Simulation summary

PBEsol run on YGa2Sb (yttrium gallium antimonide) (P4/mmm, tetragonal) finished: volume = 21.2 Å³ per atom
phonons alone in PBEsol, with the spins held in order, at 300 K run on MnGa2 (P4/mmm) finished: electron MFP for e-ph scattering ℓ_e-ph(300 K) = 5.4 nm, resistivity due to electron-phonon scattering at 300 K = 27.57 uOhm cm
r2SCAN run on PdScTe (palladium scandium telluride) (F-43m, cubic) finished: bulk modulus B_0 = 90 GPa
r²SCAN+U run on FeSr2GeO6 (Fm-3m, cubic) finished: frequency of the uppermost O NQR line = 2.31 MHz
r²SCAN+rVV10 run on Cs2NaAlBr6 (cesium sodium aluminum bromide) (P-3m1, trigonal) finished: volume = 32.6 Å³ per atom
r2SCAN run on Y2Pd3Zn intermetallic (P63/mmc, hexagonal) finished: plasma frequency = 3.97 eV, root-mean-square Fermi velocity = 4.72 ×10⁵ m/s, ρ_0 × λ = 15.8 ×10⁻¹⁶ Ω m², lowest plasma frequency ω_p = 3.18 eV, ω_p,max = 5.20 eV, ρλ product along the best axis = 10.2 ×10⁻¹⁶ Ω m²
LDA run on AlNbO4 (I-4m2), started as I-4m2 finished: theoretical band gap E_g = 1.64 eV
r²SCAN+SOC run on strontium dioxide (SrO2) (C2/c, monoclinic), holes finished: 600 K Seebeck coefficient when doped to 1e+18 carriers per cubic centimeter = 863 uV/K, 600 K Seebeck coefficient when doped to 1e+19 carriers per cubic centimeter = 665 uV/K, 600 K Seebeck coefficient when doped to 1e+20 carriers per cubic centimeter = 467 uV/K, 600 K Seebeck coefficient when doped to 1e+21 carriers per cubic centimeter = 270 uV/K
HSE06 run on (11-20)-oriented rhombohedral barium metatitanate surface, terminated by half a plane of O over BaTiO, from the bulk band edges finished: surface electron affinity = 2.98 eV [expt.: BaTiO3 (phase not stated): surface electron affinity 3.82 eV (conduction band minimum relative to vacuum)]
r2SCAN run on Li4SrP2 (lithium strontium phosphide) (R-3m, rhombohedral), at 300 K finished: median heat-carrier MFP = 23 nm, median group velocity v_g of the heat carriers = 3.5 km s⁻¹, median lifetime of heat-carrying phonons = 6.6 ps
r2SCAN run on Mg5Ag4 intermetallic (P63/mcm, hexagonal) finished: plasma frequency = 5.32 eV, root-mean-square Fermi velocity = 9.19 ×10⁵ m/s, ρ_0 × λ = 17.0 ×10⁻¹⁶ Ω m², lowest plasma frequency ω_p = 5.28 eV, ω_p,max = 5.40 eV, ρλ product along the best axis = 15.9 ×10⁻¹⁶ Ω m²
r²SCAN+rVV10 run on CaSb2F8 (C2/m, monoclinic) finished: hole effective mass at 4° from the normal to the bc plane = 2.8 m_e, hole effective mass along the b axis = 3.4 m_e, hole effective mass m_h* at 4° from [001] = 9.0 m_e
r2SCAN run on Sr2CuAg intermetallic (P21/m, monoclinic) finished: single-crystal elastic constant C46 = -1.0 GPa
r²SCAN+U run on CoGa2IrO8 (cobalt gallium iridium oxide) (Cmmm, orthorhombic) finished: fractional change in magnetic moment per fractional change in volume = 1.10
r2SCAN run on CsAg2VO4 (cesium silver vanadium oxide) (I-42m, tetragonal) finished: ab-plane effective electron mass = 0.94 m_e, electron effective mass along the c axis = 0.82 m_e
r2SCAN run on PuKP2S7 (P21/c, monoclinic) finished: number of electrons in occupied 3p states per S atom = 4.5, sulfur 3p band centre (filled states only, valence band top at zero) = -3.09 eV